Calculations on amorphous (Ta₂O₅)₀.₃₉₉(HfO₂)₀.₅₀₃(SiO₂)₀.₀₉₈ with r2SCAN+rVV10 (remark: a learned potential made the glass; this method failed its lab check; its conductivities tend to be low) yield an Allen–Feldman thermal conductivity κ_AF at 300 K of 0.684 W/(m K) and a thermal diffusivity κ/(ρc) at 300 K of 0.305 mm²/s.

With r2SCAN+rVV10, we obtain for amorphous Zr88Y12 oxide (remark: a learned potential made the glass; this method failed its lab check; its conductivities tend to be low) an Allen–Feldman thermal conductivity κ_AF at 300 K of 1.08 W/(m K) and a thermal diffusivity κ/(ρc) at 300 K of 0.418 mm²/s.

With r2SCAN+rVV10, we obtain for amorphous Ge₂₆As₅Te₄₄Se₂₅ (at.%) (remark: a learned potential made the glass; this method failed its lab check; its conductivities tend to be low) an Allen–Feldman thermal conductivity κ_AF at 300 K of 0.128 W/(m K) and a thermal diffusivity κ/(ρc) at 300 K of 0.106 mm²/s.

With r2SCAN+rVV10, we obtain for amorphous ZnO–In₂O₃ (86.4 mol% ZnO, 13.6 mol% In₂O₃) (remark: a learned potential made the glass; this method failed its lab check; its conductivities tend to be low) an Allen–Feldman thermal conductivity κ_AF at 300 K of 0.796 W/(m K) and a thermal diffusivity κ/(ρc) at 300 K of 0.293 mm²/s.